{"formula": "Co2AgAl3", "sg": "P4/mmm", "xc": "PBEsol+DMFT", "largest lasting moment of a d shell in the paramagnet [μB]": 0.213, "largest instantaneous moment of a d shell [μB]": 1.321}